First-principles data

compound, space group, case, functional, remark, result
InNiY4, F-43m, -, r²SCAN, -, Drude plasma frequency 1.51 eV; root-mean-square Fermi velocity 1.46 ×10⁵ m/s; resistivity–mean free path product (ρλ) 34.6 ×10⁻¹⁶ Ω m²
cubic germanium telluride (100) grown on tetragonal silver aluminum sulfide (101), -, -, r2SCAN+rVV10, -, work per unit area to separate the interface into two free surfaces 0.46 J m-2; shortest interatomic distance across the interface 2.50 Å; potential step due to the interface dipole -0.46 eV
NiCuTi4, P4/mmm, -, MACE-MPA-0 (machine-learned potential), -, E_form -0.2 eV/atom
monoclinic tantalum ditelluride (20-1) grown on tetragonal tin dioxide (100), -, -, r2SCAN+rVV10, -, shortest interatomic distance across the interface 3.01 Å; potential step due to the interface dipole -1.27 eV
beta′-As2Te3, P21/m, -, HSE, -, undoped electrical conductivity over relaxation time at 300 K 2.3e-05 ×10¹⁸ per Ω m s; undoped electrical conductivity over relaxation time at 600 K 0.030 ×10¹⁸ per Ω m s; undoped electrical conductivity over relaxation time at 900 K 0.43 ×10¹⁸ per Ω m s
PbPdHf, F-43m, -, HSE, -, cell volume per atom 22 Å^3/atom
GaZnCa6, I4/mmm, -, r²SCAN, -, L* 86; redness (a*) -1; b* (CIELAB color) 18; C*_ab 18
ZnBeO2, I-42d, -, r²SCAN, -, Fröhlich α (electrons) 1.28; electron polaron binding energy E_p 114 meV; polaron effective mass m*_p (electron) 0.49 m0; hole Fröhlich parameter α_h 2.93; binding energy of the hole polaron 268 meV; mean longitudinal optical phonon energy 87 meV
SnRbH3, Pnma, -, r²SCAN, -, effective mass of holes in the c direction 0.96 m0; m_h* (∥ b) 2.6 m0; hole effective mass along a 12 m0
YLa5N6, C2/m, -, r²SCAN, -, splitting of the top two valence bands 0.01 eV
cubic lithium sulfide (110) grown on cubic cadmium telluride (110), -, -, r2SCAN+rVV10, -, work per unit area to separate the interface into two free surfaces 0.263 J m-2; shortest interatomic distance across the interface 2.65 Å; potential step due to the interface dipole -0.545 eV
zinc-blende SiGe, F-43m, "C on Si's site next to a vacancy of Ge, an ordered alloy", HSE, C_Si–v_Ge(0) can rearrange into a lower defect; another spin is within 0.1 eV, total magnetization for charge state q = 0 0 μ_B
Zr5ScN6, C2/m, -, r²SCAN, -, K_0 256 GPa
InCoLaO5, R-3, -, r2SCAN+U, the magnetic order is undecided, maximum magnetic moment on an individual atom 1.15 μ_B
In0.25Ga0.75As0.75Sb0.25–Al0.5625Ga0.4375As0.4375Sb0.5625 heterointerface on a (001) InP substrate, -, -, HSE06 with spin–orbit coupling, -, conduction band offset ΔE_c (positive if lower in In0.25Ga0.75As0.75Sb0.25) 0.843 eV; valence band offset ΔE_v (positive if lower in Al0.5625Ga0.4375As0.4375Sb0.5625) 0.0715 eV; calculated bandgap of In0.25Ga0.75As0.75Sb0.25 0.534 eV; calculated bandgap of Al0.5625Ga0.4375As0.4375Sb0.5625 1.45 eV
L12 Rh3Ti, -, -3% [111] uniaxial strain, r²SCAN, -, lowest zone-centre optic mode frequency (negative when imaginary) 161.2 cm⁻¹
SrZnAsF, P4/nmm, "F vacancy, in the growth that favours it most", r2SCAN with HSE06 band edges, -, ΔH_f (E_F = E_VBM + E_g/2) 0.73 eV
GaMn6ZrGe5, P-6m2, -, r²SCAN, -, cell volume per atom 14 Å^3/atom
Al2GaAs3 (010) surface, Cc, "GaAlAs2-terminated, with Al2As2 beneath", r²SCAN, -, surface energy σ 0.8 J m-2
cubic Laves phase YRh2(100) grown on polar orthorhombic zirconia(100), -, -, r2SCAN+rVV10, -, shortest interatomic distance across the interface 2.21 Å; potential step due to the interface dipole -0.01 eV
TiRb2Sb2, Ibam, -, r2SCAN+rVV10, -, calculated E_g^dir (with SOC) 0.37 eV
CrYTeO6, P-31c, -, r2SCAN+U, -, electron effective mass 1.30 m0
In3Ga2AsSb4, Imm2, -, HSE, -, calculated band gap 0.2 eV
gray As, R-3m, -, HSE06 with spin–orbit coupling, -, a-axis electrical conductivity per relaxation time σ/τ of the undoped material at 300 K 130 ×10¹⁸ per Ω m s; a-axis electrical conductivity per relaxation time σ/τ of the undoped material at 600 K 130 ×10¹⁸ per Ω m s; a-axis electrical conductivity per relaxation time σ/τ of the undoped material at 900 K 140 ×10¹⁸ per Ω m s; intrinsic c-axis conductivity per unit relaxation time (σ_c/τ) at T = 300 K 110 ×10¹⁸ per Ω m s; intrinsic c-axis conductivity per unit relaxation time (σ_c/τ) at T = 600 K 110 ×10¹⁸ per Ω m s; intrinsic c-axis conductivity per unit relaxation time (σ_c/τ) at T = 900 K 110 ×10¹⁸ per Ω m s